First-principles data

Calculations on Cs2MnF5 (space group P4/mmm, No. 123) with HSE06 (remark: not the ground state) yield a net moment per formula unit of 4.0 μB. Calculations on La2CoRhO6 (space group R-3, No. 148) with GGA-PBEsol (remark: another spin order may be lower) yield a magnetic moment per formula unit of 3.99 μB. With r2SCAN+rVV10, we obtain for Hg3Cd6S8 (space group C2, No. 5) a net moment per formula unit of 0.00 μB. With r²SCAN, we obtain for InAl(BO3)2 (space group R-3, No. 148) a net magnetic moment of 0.00 μB per formula unit. Calculations on Pt3NiV2Si2 (space group Pm, No. 6) with GGA-PBE (remark: another spin order may be lower) yield a magnetic moment per formula unit of 0.63 μB. Calculations on CoNiIr3In2 (space group Pm, No. 6) with r²SCAN (remark: the magnetic order is undecided) yield a magnetic moment of 3.20 μB per formula unit. Calculations on Sc5MnCu4 (space group P4/mmm) with HSE06 (remark: other calculations of this phase find no net moment) yield a magnetic moment per formula unit of 3.98 μB. Calculations on TlSr20Au7O32 (space group I-42m, No. 121) with r2SCANh yield a M_tot of 0.00 μB per formula unit. With GGA-PBE, we obtain for CuZn5O6 (space group P31m, No. 157) (remark: another spin order may be lower) a net moment per formula unit of 1.00 μB. With r²SCAN, we obtain for Co13Ga9 (space group C2/m, No. 12) a net moment m per formula unit of 15.30 μ_B. Calculations on ScW2Re2C4 (space group P3m1, No. 156) with r²SCAN yield a M_tot of 0.00 μB per formula unit. Calculations on HoNiSb (space group F-43m) with GGA-PBE (remark: other calculations of this phase find no net moment) yield a magnetic moment per formula unit of 3.92 μB. Calculations on TlCl (space group Fm-3m, No. 225) with GGA-PBE yield a net moment of 0.00 μB/formula unit. With HSE06, we obtain for MgTa2O6 (space group P4_2/mnm, No. 136) a M_tot of 0.00 μB per formula unit. With r²SCAN, we obtain for ScRh5 (space group Cmmm, No. 65) a net moment per formula unit of 0.00 μB. With revTPSS, we obtain for MnCuAl2 (space group P4/mmm, No. 123) (remark: other calculations of this phase find no net moment) a net moment per formula unit of 2.18 μB. With r²SCAN, we obtain for Y2Ti2Si3 (space group R-3m) a net moment of 2.75 μB/formula unit. With r2SCAN0, we obtain for Na2VO3 (space group Cmc2_1, No. 36) a total magnetic moment per formula unit of 1.00 μB. Calculations on BaPb2F6 (space group P3) with HSEsol yield a magnetic moment of 0.00 μB per formula unit. Calculations on LiMgGaF6 (space group P4_2nm, No. 102) with r2SCAN0 yield a net moment per formula unit of 0.00 μB. With r2SCAN+rVV10, we obtain for Ti5Rh4Pb2 (space group I4/mmm) a magnetic moment of 2.74 μB/formula unit. With r²SCAN, we obtain for RbAlTh2Ti2O10 (space group P2_1/c, No. 14) a magnetic moment per formula unit of 0.00 μB. With r²SCAN, we obtain for FeCo5 (space group Cmmm) a net moment of 11.84 μB/formula unit. With BEEF-vdW, we obtain for VZrS4 (space group I-4, No. 82) (remark: another spin order may be lower) a total spin moment per formula unit of 1.00 μB. Calculations on CsNa2VS4 (space group I-42m) with r²SCAN yield a net moment m per formula unit of 0.00 μ_B. With r²SCAN, we obtain for Ti8MnFe5Pd2 (space group I4/mmm, No. 139) (remark: doubtful; another spin order may be lower) a magnetic moment of 1.50 μB/formula unit. With r2SCAN+rVV10, we obtain for Tl2GeTe4 (space group I222, No. 23) a total magnetic moment of 0.00 μB per formula unit. Calculations on CoMnO2 (space group I-42d, No. 122) with r2SCAN+U yield a net moment m per formula unit of 2.0 μ_B. Calculations on SnGe6As2 (space group P-3m1, No. 164) with r2SCAN+rVV10 yield a total spin moment of 0.00 μB per formula unit. Calculations on Pr3Si2S8I (space group C2/c, No. 15) with r2SCAN+rVV10 (remark: 4f moments left out) yield a M_tot of 0.00 μB per formula unit. With r2SCAN+rVV10, we obtain for KUOS2 (space group P21/m) a magnetic moment per formula unit of 0.00 μB. With r²SCAN, we obtain for Pt2Ga2Ge (space group P63/mmc) a M_tot of 0.00 μB per formula unit.